We ran r2SCAN+U on NaMnVCl6 (space group No. 163) and found that its conduction-band effective mass is 4.50 mₑ.
We ran r2SCAN+rVV10 on C17H11NdO11 (space group P-1) and found that its conduction-band effective mass is 11.00 mₑ.
When RbCuPaTe3 (space group No. 63) is calculated with r2SCAN+rVV10, the conduction-band effective mass is 6.60 mₑ.
We ran r2SCAN on Ca2Ti2SnO8 (space group No. 12) (remark: doubtful) and found that its conduction-band effective mass is 2.21 mₑ.